Simulation summary

Cd4MgS4Se [R3m, No. 160] by PET-OMat-S (machine-learned potential) → mean atomic volume 26.2 Å3/atom
InP/In0.6875Al0.3125As0.1875P0.8125 heterostructure on a (001) InP substrate by HSE06 + spin-orbit coupling → CBO (In0.6875Al0.3125As0.1875P0.8125 relative to InP) 0.327 eV, VBO (InP relative to In0.6875Al0.3125As0.1875P0.8125) -0.014 eV, calculated E_g(InP) 1.384 eV, calculated E_g(In0.6875Al0.3125As0.1875P0.8125) 1.697 eV
Ce4O10Pa [I4/m, No. 87] by HSE06 hybrid DFT → calculated band gap 0.25 eV
InY4 [C2/m, No. 12] by r2SCAN meta-GGA → density of states at the Fermi level 0.79 per eV per atom
BCa2Rh2 [C2/c, No. 15] by r2SCAN meta-GGA → intraband plasma frequency 3.05 eV, Fermi-surface rms average of v_F 4.68 ×10⁵ m/s, λ × ρ_0 26.2 ×10⁻¹⁶ Ω m², minimum plasma frequency 2.44 eV, largest principal plasma frequency 3.89 eV, figure of merit ρλ along the optimal transport axis 17.1 ×10⁻¹⁶ Ω m²
Ba2Nb2O7 [Cmc21, No. 36], holes by HSE06 + spin-orbit coupling → Seebeck coefficient (1e+18 cm⁻³ doping, 300 K) 734 uV/K, Seebeck coefficient (1e+19 cm⁻³ doping, 300 K) 536 uV/K, Seebeck coefficient (1e+20 cm⁻³ doping, 300 K) 336 uV/K, Seebeck coefficient (1e+21 cm⁻³ doping, 300 K) 129 uV/K
(102) Cd4SSeTe2 surface [I-42m, No. 121], outermost layer Cd4SSeTe2, subsurface Cd4SSeTe2 by r²SCAN+rVV10 → outward displacement of the outermost Te atoms relative to the slab centre 0.34 angstrom, outward displacement of the outermost S atoms relative to the slab centre -0.01 angstrom, outward displacement of the outermost Se atoms relative to the slab centre 0.10 angstrom
Cl6FMnNa4 [I-4m2, No. 119] by r²SCAN+U+rVV10 → V_zz(Na) 1.35 ×10²¹ V/m², quadrupole asymmetry parameter for sodium 0.55, Na quadrupolar coupling constant C_Q (absolute value) 3.38 MHz, highest-frequency Na NQR line 1.78 MHz, V_zz(Mn) 6.07 ×10²¹ V/m², quadrupole asymmetry parameter for manganese 0.00
GaIn5Se5Te [Cm, No. 8], sheet, 2 layers by PET-MAD-S 1.6+D3(BJ) (machine-learned potential) → energy of cleavage 0.29 J m-2
Ge4HfNi4Ti2Zr [Pm, No. 6], +3.38% shear strain between [010] and [001] by N12-SX → calculated E_g (direct) 0.701 eV
Sr2ZrSnO6 [P21/c], at 600 K by r2SCAN meta-GGA → wavenumber below which vibrational modes carry 50% of the heat current 66 1/cm, wavenumber below which vibrational modes carry 90% of the heat current 320 1/cm
Ni3C (01-12) (R-3c)/Ga2O3 (10-11) (R-3c) interface by r²SCAN+rVV10 (remark: this method failed a lab check: work of separation) → ideal work of separation 2.25 J m-2
B3CoCr [Cmcm, No. 63] by r2SCAN meta-GGA → mean atomic volume 7.7 Å3/atom
La2Pd3Ge3 [Pmmn] by r2SCAN meta-GGA → interband imaginary permittivity ε″ at 3 eV 10, interband imaginary permittivity ε″ at 5 eV 8.4
zirconium(IV) molybdate [P-3m1, No. 164], vacant O site, site 2d at 1/3 2/3 0.62, in the growth that favours it most by r²SCAN+rVV10 with HSE06 band edges (remark: further charges may be stable; The perfect crystal gains by a distortion that a defect or a carrier set off in another calculation, so it is probably unstable at 0 K, and these numbers are for the undistorted form) → defect formation energy at the valence band maximum (q = 0) 3.04 eV
HgMgS2 [R3m, No. 160] by GGA-PBEsol → elastic stiffness coefficient c13 40.96 GPa, elastic stiffness coefficient c33 87.12 GPa, elastic stiffness coefficient c44 14.24 GPa, ν_VRH 0.371, polycrystalline longitudinal elastic wave velocity v_l 4.012 km s⁻¹, speed of sound (shear waves, polycrystal) 1.815 km s⁻¹
BiGaPSr2 [P21/m, No. 11] by r²SCAN+rVV10 → calculated band gap 0.00 eV
MgPd6Te [P4/mmm] by r2SCAN meta-GGA → real part of the relative permittivity at 633 nm -2.4, imaginary part of the relative permittivity at 633 nm 28
Al2WZn [I-4m2, No. 119] by SOGGA → lowest zone-center optical phonon frequency (negative if imaginary) 141.6 1/cm
rhombohedral tetraaluminium tricarbide, self-trapped hole by r2SCAN meta-GGA (remark: no self-trapped carrier was found) → stabilisation energy of the self-trapped state 0.00 eV
Al3Co [Pnma, No. 62] by r2SCAN meta-GGA (remark: without LO-TO splitting) → maximum zone-center phonon frequency (no LO-TO splitting) 438 1/cm
C3Fe17Tm2 [R-3m, No. 166] by r2SCAN meta-GGA (remark: 4f levels left out) → calculated band gap 0.00 eV
CsI3Zn [Cmc21, No. 36] by r²SCAN+rVV10 → mean atomic volume 42.0 Å3/atom
Ge2Pb2STe3 [R3m, No. 160], +3.6% biaxial strain in the (0001) plane, other dimensions held by GGA-PBEsol → lowest zone-center optical phonon frequency (negative if imaginary) -30.82 1/cm
(311) C15 LuRh2 surface [Fd-3m, No. 227], outermost layer half a plane of Rh, subsurface Lu by r2SCAN meta-GGA → specific surface energy 2.00 J m-2
β-Al0.5In0.25Ga1.25O3/β-(AlxGa1−x)2O3 (x = 0.375) heterostructure on a (010) β-Al0.25Ga1.75O3 substrate by a dielectric-dependent hybrid + spin-orbit coupling → CBO (β-Al0.75Ga1.25O3 relative to β-Al0.5In0.25Ga1.25O3) 0.558 eV, calculated E_g(β-Al0.5In0.25Ga1.25O3) 5.194 eV, calculated E_g(β-Al0.75Ga1.25O3) 5.848 eV
iron diindium tetrasulfide [I-4, No. 82] by v2-sregTM → largest single-site spin moment (m_max) 3.252 Bohr magnetons
monolayer InOBr stacked on monolayer MoO3 by r²SCAN+rVV10 with HSE06 band edges → CBO (InOBr relative to MoO3) 2.23 eV
Ge6Hf4Rh7 [Im-3m, No. 229] by r2SCAN meta-GGA → Ge quadrupolar coupling constant C_Q (absolute value) 11.3 MHz, highest-frequency Ge NQR line 1.89 MHz
Cl6MgTe [C2/m, No. 12] by r²SCAN+rVV10 → calculated SOC-corrected minimum direct gap 2.84 eV
CdHg5Te6 [P3m1] by HSE06 hybrid DFT → calculated ε(lowest unoccupied) − ε(highest occupied) 0.074 eV
Mg2GeO4 [Fd-3m], holes by HSE06 + spin-orbit coupling → Seebeck coefficient (1e+18 cm⁻³ doping, 300 K) 739 uV/K, Seebeck coefficient (1e+19 cm⁻³ doping, 300 K) 541 uV/K, Seebeck coefficient (1e+20 cm⁻³ doping, 300 K) 345 uV/K, Seebeck coefficient (1e+21 cm⁻³ doping, 300 K) 164 uV/K